According to DFT-r2SCAN, Ti2GaC MAX phase has a share of the positive part of the expansion at 300 K that modes with a negative Grüneisen parameter cancel, by r2SCAN of 0.00 % and a mean linear thermal expansion at 300 K in the full quasi-harmonic approximation by r2SCAN of 7.5 10⁻⁶/K.
According to DFT-r2SCAN, hexagonal ordered Mo2Ga0.5Al0.5C (No. 187) has a share of the positive part of the expansion at 300 K that modes with a negative Grüneisen parameter cancel, by r2SCAN of 0.00 % and a mean linear thermal expansion at 300 K in the full quasi-harmonic approximation by r2SCAN of 7.8 10⁻⁶/K.